Ti2TaW2Mo4 (C2/m, #12) | r2SCAN | unscreened plasma energy of free electrons 5.85 eV | least unscreened plasma energy over polarisations 4.97 eV | lowest plasmon 11.02 eV | plasmonic quality −ε1/ε2 at 633 nm 0.02 | sunlight absorbed by an opaque piece 36 % | daylight through a 10 nm film 17 %
Cs2CaSnCl6 (Fm-3m, #225), Mössbauer signal from 119Sn nuclei | r2SCAN+rVV10 | isomer shift against CaSnO3 or SnO2 (Sn) 4.43 mm/s | quadrupole splitting (Sn) 0.00 mm/s